Simulation summary

RbAsS3 in P2_1
functional: r2SCAN+rVV10
field gradient Vzz (Rb): -1.22 ×10²¹ V/m²
field gradient's asymmetry (Rb): 0.54
quadrupole coupling size (Rb): 3.92 MHz
highest NQR line (Rb): 2.06 MHz
field gradient Vzz (As): -23.1 ×10²¹ V/m²
field gradient's asymmetry (As): 0.30

Ba3Te2F2 in C2/m
functional: r2SCAN+rVV10
field gradient Vzz (Te): 6.57 ×10²¹ V/m²
field gradient's asymmetry (Te): 0.15
field gradient Vzz (F): -0.90 ×10²¹ V/m²
field gradient's asymmetry (F): 0.01

Zr2CuGe2 in C2/m
functional: r2SCAN
field gradient Vzz (Cu): -1.56 ×10²¹ V/m²
field gradient's asymmetry (Cu): 0.76
quadrupole coupling size (Cu): 8.31 MHz
highest NQR line (Cu): 4.53 MHz

ErCo(CN)6 in P6_3/mmc
functional: r2SCAN
field gradient Vzz (N): -5.34 ×10²¹ V/m²
field gradient's asymmetry (N): 0.01
quadrupole coupling size (N): 2.64 MHz
highest NQR line (N): 1.99 MHz

RbNaWS4 in P21/m
functional: r2SCAN+rVV10
field gradient Vzz (Rb): -1.95 ×10²¹ V/m²
field gradient's asymmetry (Rb): 0.60
quadrupole coupling size (Rb): 6.29 MHz
highest NQR line (Rb): 3.33 MHz
field gradient Vzz (Na): 0.49 ×10²¹ V/m²
field gradient's asymmetry (Na): 0.41

MoNiIr2 in I4/mmm
functional: r2SCAN
field gradient Vzz (Mo): -1.74 ×10²¹ V/m²
field gradient's asymmetry (Mo): 0.00
quadrupole coupling size (Mo): 0.926 MHz
highest NQR line (Mo): 0.278 MHz
field gradient Vzz (Ni): -0.60 ×10²¹ V/m²
field gradient's asymmetry (Ni): 0.00

Ti2NiPtAl2 in P-6m2
functional: r2SCAN
field gradient Vzz (Ti): -3.80 ×10²¹ V/m²
field gradient's asymmetry (Ti): 0.01
quadrupole coupling size (Ti): 22.7 MHz
highest NQR line (Ti): 4.87 MHz
field gradient Vzz (Ni): 1.71 ×10²¹ V/m²
field gradient's asymmetry (Ni): 0.01

CuMnVS4 in Imma
functional: r2SCAN
field gradient Vzz (Cu): -0.79 ×10²¹ V/m²
field gradient's asymmetry (Cu): 0.49
quadrupole coupling size (Cu): 4.20 MHz
highest NQR line (Cu): 2.18 MHz
field gradient Vzz (Mn): 0.97 ×10²¹ V/m²
field gradient's asymmetry (Mn): 0.53

C10H9CuN2O8 in P-1
functional: r2SCAN+rVV10
field gradient Vzz (Cu): 10.2 ×10²¹ V/m²
field gradient's asymmetry (Cu): 0.96
quadrupole coupling size (Cu): 54.3 MHz
highest NQR line (Cu): 31.1 MHz

CdTcO4Cl in C2/m
functional: r2SCAN
field gradient Vzz (Cl): -10.5 ×10²¹ V/m²
field gradient's asymmetry (Cl): 0.32
quadrupole coupling size (Cl): 20.6 MHz
highest NQR line (Cl): 10.5 MHz

CoSn6Sb in C2/m
functional: r2SCAN
field gradient Vzz (Co): -1.88 ×10²¹ V/m²
field gradient's asymmetry (Co): 0.98
quadrupole coupling size (Co): 19.1 MHz
highest NQR line (Co): 3.67 MHz
field gradient Vzz (Sb): 9.36 ×10²¹ V/m²
field gradient's asymmetry (Sb): 0.70

ScIn2I5 in Cm
functional: r2SCAN+rVV10
field gradient Vzz (Sc): 3.08 ×10²¹ V/m²
field gradient's asymmetry (Sc): 0.37
quadrupole coupling size (Sc): 16.4 MHz
highest NQR line (Sc): 3.47 MHz
field gradient Vzz (In): 4.27 ×10²¹ V/m²
field gradient's asymmetry (In): 0.90

ZrPt6Zn5 in Cmmm
functional: r2SCAN
field gradient Vzz (Zr): -5.50 ×10²¹ V/m²
field gradient's asymmetry (Zr): 0.45
quadrupole coupling size (Zr): 23.4 MHz
highest NQR line (Zr): 6.78 MHz

RbLaSeS in R3m
functional: r2SCAN+rVV10
field gradient Vzz (Rb): -4.10 ×10²¹ V/m²
field gradient's asymmetry (Rb): 0.00
quadrupole coupling size (Rb): 13.2 MHz
highest NQR line (Rb): 6.62 MHz
field gradient Vzz (La): 5.51 ×10²¹ V/m²
field gradient's asymmetry (La): 0.00

RhZn3 in Pm-3m
functional: r2SCAN
field gradient Vzz (Rh): 0.00 ×10²¹ V/m²
field gradient Vzz (Zn): 4.16 ×10²¹ V/m²
field gradient's asymmetry (Zn): 0.00
quadrupole coupling size (Zn): 12.3 MHz
highest NQR line (Zn): 3.68 MHz

Ti4MnIr in P4/mmm
functional: r2SCAN
field gradient Vzz (Mn): 1.34 ×10²¹ V/m²
field gradient's asymmetry (Mn): 0.00
quadrupole coupling size (Mn): 10.7 MHz
highest NQR line (Mn): 3.21 MHz

BaMg30MnO32 in P4/mmm
functional: r2SCAN+U
field gradient Vzz (Ba): 0.47 ×10²¹ V/m²
field gradient's asymmetry (Ba): 0.00
quadrupole coupling size (Ba): 2.69 MHz
highest NQR line (Ba): 1.34 MHz
field gradient Vzz (Mn): 2.02 ×10²¹ V/m²
field gradient's asymmetry (Mn): 0.00

Ca2InBiAs in P2_1/m
functional: r2SCAN+rVV10
field gradient Vzz (In): -5.10 ×10²¹ V/m²
field gradient's asymmetry (In): 0.78
quadrupole coupling size (In): 95.1 MHz
highest NQR line (In): 15.0 MHz
field gradient Vzz (Bi): -72.0 ×10²¹ V/m²
field gradient's asymmetry (Bi): 0.52

TlCdTeCl in P3m1
functional: r2SCAN+rVV10
field gradient Vzz (Cl): 7.21 ×10²¹ V/m²
field gradient's asymmetry (Cl): 0.00
quadrupole coupling size (Cl): 14.2 MHz
highest NQR line (Cl): 7.12 MHz

ThPu2Se3 in C2/m
functional: r2SCAN+rVV10
field gradient Vzz (Th): 3.48 ×10²¹ V/m²
field gradient's asymmetry (Th): 0.51
quadrupole coupling size (Th): 262 MHz
highest NQR line (Th): 75.0 MHz

C4H7LiO6 in P2_1/c
functional: r2SCAN+rVV10
field gradient Vzz (Li): 0.127 ×10²¹ V/m²
field gradient's asymmetry (Li): 0.67
quadrupole coupling size (Li): 0.123 MHz
highest NQR line (Li): 0.066 MHz

Na6O(PO4)Cl in F-43m
functional: r2SCAN
field gradient Vzz (Na): 2.63 ×10²¹ V/m²
field gradient's asymmetry (Na): 0.17
quadrupole coupling size (Na): 6.62 MHz
highest NQR line (Na): 3.32 MHz
field gradient Vzz (P): 0.00 ×10²¹ V/m²
field gradient Vzz (Cl): 0.00 ×10²¹ V/m²

La2Pt3Al4Sn in P-4m2
functional: r2SCAN
field gradient Vzz (La): 7.21 ×10²¹ V/m²
field gradient's asymmetry (La): 0.67
quadrupole coupling size (La): 35.9 MHz
highest NQR line (La): 7.33 MHz
field gradient Vzz (Sn): -19.9 ×10²¹ V/m²
field gradient's asymmetry (Sn): 0.00

BaPt2In2 in C2/c
functional: r2SCAN
field gradient Vzz (Ba): -13.0 ×10²¹ V/m²
field gradient's asymmetry (Ba): 0.82
quadrupole coupling size (Ba): 74.5 MHz
highest NQR line (Ba): 41.2 MHz
field gradient Vzz (In): 20.0 ×10²¹ V/m²
field gradient's asymmetry (In): 0.76

Nb2Fe3Ga in P6_3/mmc
functional: r2SCAN
field gradient Vzz (Ga): -3.78 ×10²¹ V/m²
field gradient's asymmetry (Ga): 0.00
quadrupole coupling size (Ga): 15.6 MHz
highest NQR line (Ga): 7.82 MHz

Pt2Cu5Zn in Pbam
functional: r2SCAN
field gradient Vzz (Zn): 5.28 ×10²¹ V/m²
field gradient's asymmetry (Zn): 0.01
quadrupole coupling size (Zn): 15.6 MHz
highest NQR line (Zn): 4.67 MHz

K2La4Cu4S9 in C2/m
functional: r2SCAN
field gradient Vzz (K): -0.66 ×10²¹ V/m²
field gradient's asymmetry (K): 0.32
quadrupole coupling size (K): 0.959 MHz
highest NQR line (K): 0.487 MHz

NaNiAlF6 in P4_2nm
functional: r2SCAN+U
field gradient Vzz (Na): -0.62 ×10²¹ V/m²
field gradient's asymmetry (Na): 0.58
quadrupole coupling size (Na): 1.56 MHz
highest NQR line (Na): 0.821 MHz
field gradient Vzz (Ni): 0.66 ×10²¹ V/m²
field gradient's asymmetry (Ni): 0.47

Sc5Ge2Sb2 in Cmce
functional: r2SCAN
field gradient Vzz (Ge): 5.60 ×10²¹ V/m²
field gradient's asymmetry (Ge): 0.21
quadrupole coupling size (Ge): 26.5 MHz
highest NQR line (Ge): 4.40 MHz
field gradient Vzz (Sb): -4.10 ×10²¹ V/m²
field gradient's asymmetry (Sb): 0.55

Bi2CuIrO8 in Cmmm
functional: r2SCAN+U
field gradient Vzz (Bi): 20.9 ×10²¹ V/m²
field gradient's asymmetry (Bi): 0.86
quadrupole coupling size (Bi): 214 MHz
highest NQR line (Bi): 33.4 MHz
field gradient Vzz (Cu): 17.2 ×10²¹ V/m²
field gradient's asymmetry (Cu): 0.55

PbGa2Br8 in C2/m
functional: r2SCAN+rVV10
field gradient Vzz (Pb): -8.09 ×10²¹ V/m²
field gradient's asymmetry (Pb): 0.79
field gradient Vzz (Ga): -3.67 ×10²¹ V/m²
field gradient's asymmetry (Ga): 0.25
quadrupole coupling size (Ga): 15.2 MHz
highest NQR line (Ga): 7.67 MHz

Pd2AgSe in Cmcm
functional: r2SCAN
field gradient Vzz (Ag): -2.77 ×10²¹ V/m²
field gradient's asymmetry (Ag): 0.90
field gradient Vzz (Se): 0.91 ×10²¹ V/m²
field gradient's asymmetry (Se): 0.71